{"compound": "MnLiK2Cl6", "space_group": "#164", "method": "r2SCAN+U+rVV10", "unit cell volume [Å³]": 236.2, "number of formula units Z": 1, "volume per atom [Å³]": 23.62}
{"compound": "Au3W", "space_group": "#225", "method": "AM05", "unit cell volume [Å³]": 264.5, "number of atoms in the cell": 16, "volume per atom [Å³]": 16.53}
{"compound": "BaB2C4", "space_group": "#38", "method": "r2SCAN", "unit cell volume [Å³]": 187.7, "number of formula units Z": 2}
{"compound": "AuLiO2", "space_group": "#53", "method": "HSE06", "unit cell volume [Å³]": 94.88, "number of atoms in the cell": 8, "volume per atom [Å³]": 11.86}
{"compound": "CuInK2Cl6", "space_group": "#225", "method": "MACE-MPA-0 (machine-learned potential)", "volume of the unit cell [Å³]": 1053, "number of atoms in the cell": 40}
{"compound": "R8 Si", "space_group": "#148", "method": "GFN1-xTB (tight binding)", "unit-cell volume (hexagonal axes) [Å³]": 477.2, "number of atoms in the cell": 24}
{"compound": "AlBe4Co5", "space_group": "#123", "method": "r2SCAN", "cell volume V (Z = 1) [Å³]": 91.50}
{"compound": "Ga3InO6", "space_group": "#8", "method": "PBE", "volume of the unit cell [Å³]": 235.0, "number of formula units Z": 2}
{"compound": "NbAsP", "space_group": "#12", "method": "PET-OMAD-S (machine-learned potential)", "cell volume V [Å³]": 199.4, "number of formula units Z": 4, "volume per atom [Å³]": 16.62}
{"compound": "Bi2Te2S", "space_group": "#166", "method": "LDA", "cell volume V (hexagonal axes) [Å³]": 448.1, "number of formula units Z": 3}
{"compound": "zinc-blende CdSe", "method": "TPSS", "unit cell volume (Z = 4) [Å³]": 238.5, "volume per atom [Å³]": 29.81}
{"compound": "Cu2CTe3", "space_group": "#164", "method": "r2SCAN+rVV10", "conventional cell volume [Å³]": 879.8, "number of formula units Z": 6, "volume per atom [Å³]": 24.44}
{"compound": "BaSiO3", "space_group": "P212121", "method": "HSE06", "cell volume [Å³]": 323.6, "number of atoms in the cell": 20}
{"compound": "Ir4SrBaGe4", "space_group": "#65", "method": "r2SCAN", "unit cell volume (20 atoms) [Å³]": 402.6}
{"compound": "ZrCuP2", "space_group": "#129", "method": "r2SCAN", "volume of the unit cell (8 atoms) [Å³]": 120.6}
{"compound": "BeGeCTe", "space_group": "I212121", "method": "PBEsol", "volume of the conventional unit cell (16 atoms) [Å³]": 265.5}
{"compound": "AgPtCd2", "space_group": "#123", "method": "SCAN+rVV10", "cell volume [Å³]": 69.50, "number of atoms in the cell": 4}
{"compound": "ZnTe", "space_group": "Pnnm", "method": "r2SCAN+rVV10", "volume of the conventional unit cell [Å³]": 227.0, "number of formula units Z": 4, "volume per atom [Å³]": 28.38}
{"compound": "Na2MgC2O6", "space_group": "#148", "method": "B3LYP", "cell volume V (hexagonal axes) [Å³]": 352.4, "number of formula units Z": 3}
{"compound": "rock-salt YN", "space_group": "Fm-3m", "method": "revTPSS", "cell volume [Å³]": 117.3, "number of formula units Z": 4}
{"compound": "SnAuNi2", "space_group": "#225", "method": "BLYP", "volume of the conventional unit cell (16 atoms) [Å³]": 255.2}
{"compound": "Ta5Pd2", "space_group": "I4/mmm", "method": "PET-MAD-S 1.6 (machine-learned potential)", "cell volume V [Å³]": 239.9, "number of atoms in the cell": 14}
{"compound": "LuBN2", "space_group": "#167", "method": "r2SCAN+rVV10", "cell volume V (hexagonal axes) [Å³]": 745.9, "number of atoms in the cell": 72}
{"compound": "ZnSiBi2", "space_group": "#123", "method": "MACE-MPA-0 (machine-learned potential)", "volume of the unit cell [Å³]": 97.16, "number of atoms in the cell": 4}
{"compound": "HgCdS2", "space_group": "#5", "method": "PBE", "unit-cell volume [Å³]": 572.5, "number of atoms in the cell": 24}
{"compound": "Nb5P3N", "space_group": "#193", "method": "r2SCAN", "volume of the unit cell (18 atoms) [Å³]": 253.6}
{"compound": "Pt4SnS10", "space_group": "#12", "method": "rev-vdW-DF2", "cell volume V (30 atoms) [Å³]": 588.9, "volume per atom [Å³]": 19.63}
{"compound": "bcc Au", "method": "PET-MAD-S 1.6 (machine-learned potential)", "unit cell volume (2 atoms) [Å³]": 35.64}
{"compound": "TiK4Se4", "space_group": "#215", "method": "PBEsol", "unit cell volume (Z = 1) [Å³]": 287.3}
{"compound": "kesterite ZnCu2GeS4", "method": "HSE06", "unit cell volume [Å³]": 302.9, "number of atoms in the cell": 16}
{"compound": "Zn2STe", "space_group": "#156", "method": "Stillinger-Weber (force field)", "volume of the conventional unit cell [Å³]": 97.11, "number of formula units Z": 1}
{"compound": "AgTa4Se2", "space_group": "#115", "method": "r2SCAN+rVV10", "unit cell volume [Å³]": 135.6, "number of formula units Z": 1}